First-principles data

crystal, symmetry, system, theory, result
O₆PbSr₂Zr, P2₁/c, at T = 600 K, r²SCAN, lattice thermal conductivity 2.2 W m-1 K-1; k_L (no isotope scattering) 2.2 W m-1 K-1; polycrystalline lattice thermal conductivity (100 nm grain size) 1.8 W m-1 K-1; lattice thermal diffusivity (D_lat) 0.79 mm²/s; C_V per unit volume 2.76 MJ/(m³ K); heat-capacity-weighted mean anharmonic linewidth relative to frequency (%) 7.2
MgAuBi, F-43m, -, r2SCAN+rVV10, L* value 74; color coordinate a* 0.00; yellowness (b*) -7; metric chroma C*_ab 7
BiLa₄SeTe₂, P2/m, -, r2SCAN+rVV10, mean interband ε″ (800–2500 nm) 12
SbTh, Pm-3m, -, r2SCAN+rVV10, number of 6d electrons per thorium atom in filled states 2.8; number of 5f electrons per thorium atom in filled states 0.5; mean energy of the filled thorium 5f states measured from the Fermi level -1.55 eV; number of 5s electrons per antimony atom in filled states 1.5; mean energy of the filled antimony 5s states measured from the Fermi level -9.27 eV; number of 5p electrons per antimony atom in filled states 3.5
half-Heusler RuSbZr, -, -, PBEsol+SOC, superconducting gap parameter Δ 0.95 meV; relative variation of the superconducting energy gap Δ 28 %; λ_L 66 nm; coherence length 37 nm; renormalized Sommerfeld coefficient γ_0(1 + λ_ep) 18 mJ/(K² mol of formula units); spin-summed density of states at the Fermi energy 1.40 per eV per atom
F₈InNa₂Zn, P2/m, -, r²SCAN, energy above the convex hull 40 meV atom⁻¹; cohesive energy of the solid 3.66 eV atom⁻¹; volumetric mass density 3.91 g/cc
CuMn₂O₄, I4₁/amd, -, HSE, hole effective mass along the heaviest direction 2.0 m0; hole DOS mass m_dh 0.75 m0; VB effective density of states at room temperature 1.6e+19 per cm³
Mg6AlBi, Amm2, -, r²SCAN, bare intraband plasma frequency ħω_p 5.98 eV; lowest bare plasma energy over all polarisations 5.62 eV; energy of the lowest plasmon mode 11.91 eV; localised surface plasmon Q factor (−ε_1/ε_2) for 633 nm light 1.3; fraction of incident sunlight absorbed by an opaque specimen 18 %; visible light transmittance of a 10 nm film 15 %